| crystal | space group | case | method | remark | result |
|---|---|---|---|---|---|
| AlCa₄Si₃ | Pmm2 | - | r²SCAN | - | worst-axis resistivity scaling figure of merit ρ0 × λ 358 ×10⁻¹⁶ Ω m² |
| Y6SnSb2 | P-62m | 121Sb Mössbauer spectrum | r2SCAN+rVV10 | - | antimony isomer shift referenced to InSb 1.84 mm/s; Sb Mössbauer quadrupole coupling constant e²qQ -0.71 mm/s; electric field gradient Vzz at Sb 1.62 ×10²¹ V/m²; ηQ(Sb) 0.75 |
| Sn₂SiTeSe₂S | Cm | - | B3LYP | doubtful: it includes the strain energy of another functional's geometry | enthalpy of mixing ΔH_mix from the Cm end members Sn₂SiSe₃S and Sn₂SiTe₃S -7.046 meV per atom |
| Sr₈P₅Br | I4̄ | - | r2SCAN+rVV10 | - | effective mass of conduction electrons within the a–b plane 1.9 m_0; me*[001] 0.28 m_0 |